DFT results

Task: estimate the PBE result for GaAlPSb (Pmm2).
Answer: unit cell volume 100.7 Å³, number of formula units Z 1 and volume per atom 25.18 Å³

Task: estimate the PBEsol result for Sc6RuTe2 (P-62m).
Answer: volume of the unit cell 192.1 Å³ and number of atoms in the cell 9

Q: What does r2SCAN+U give for Cu2ZnO4 (I4_1/a)?
A: The volume of the unit cell (Z = 4) is 270.2 Å³.

Q: What does SevenNet-l3i5 (machine-learned potential) give for Mg3Al2S6 (R3)?
A: The conventional cell volume (hexagonal axes, 33 atoms) is 780.0 Å³.

Q: What does vdW-DF2 give for FeGa2Se4 (I-4)?
A: The volume of the conventional unit cell (14 atoms) is 377.6 Å³.

Q: What does PBEsol give for Cs4GaVAs4 (I222)?
A: The cell volume is 695.2 Å³ and the number of formula units Z is 2.

Q: What does PBEsol give for Ru2CuNiAl4 (P4mm)?
A: The cell volume V is 102.3 Å³ and the number of atoms in the cell is 8.

Q: What does HSE03 give for TiNb2Ge6 (C222)?
A: The unit cell volume (Z = 2) is 286.0 Å³.

Task: estimate the PBE result for PtPb (P63/mmc).
Answer: unit cell volume (4 atoms) 92.47 Å³ and volume per atom 23.12 Å³

Q: What does MACE-MPA-0+D3(BJ) (machine-learned potential) give for Ga4Se5S (Cm)?
A: The unit cell volume is 454.8 Å³, the number of formula units Z is 2 and the volume per atom is 22.74 Å³.

Task: estimate the MACE-MPA-0+D3(BJ) (machine-learned potential) result for MgZnO2 (P4/mmm).
Answer: unit cell volume 38.72 Å³ and number of formula units Z 1

Q: What does PBE+D3(BJ) give for SbGaSe2Te (Pm)?
A: The unit cell volume is 252.5 Å³ and the number of formula units Z is 2.

Task: estimate the PET-MAD-S 1.6 (machine-learned potential) result for CaMgTaN3 (P2_1/m).
Answer: volume of the unit cell (Z = 2) 140.7 Å³

Task: estimate the r²SCAN result for Y2Pb (P4/nmm).
Answer: conventional cell volume 178.8 Å³ and number of formula units Z 2

Q: What does MS1 give for In4N3P (P3m1)?
A: The unit-cell volume (8 atoms) is 144.3 Å³.

Q: What does r²SCAN give for Co4Ga3Ge (R3)?
A: The cell volume (hexagonal axes) is 292.3 Å³ and the number of atoms in the cell is 24.

Q: What does LDA give for ScGa2PO7 (Cm)?
A: The cell volume V is 251.0 Å³ and the number of atoms in the cell is 22.

Task: estimate the PBE result for MoCrC2Se2 (P2/m).
Answer: cell volume 90.38 Å³ and number of formula units Z 1

Task: estimate the r²SCAN result for perovskite LaYO3.
Answer: conventional cell volume 305.6 Å³ and number of atoms in the cell 20

Task: estimate the r²SCAN result for LaTiO2Se (P4/mmm).
Answer: unit cell volume (5 atoms) 81.71 Å³

Q: What does AM05 give for TaVMo2 (C2/m)?
A: The cell volume V is 121.8 Å³ and the number of atoms in the cell is 8.

Task: estimate the MACE-MPA-0 (machine-learned potential) result for Ti3C2N (P-3m1).
Answer: cell volume V 59.99 Å³ and number of atoms in the cell 6

Task: estimate the PBE result for Th10Sn7 (P-31m).
Answer: unit cell volume 523.3 Å³ and number of atoms in the cell 17

Task: estimate the r²SCAN result for OsB2 (P6_3/mmc).
Answer: cell volume 54.18 Å³ and number of formula units Z 2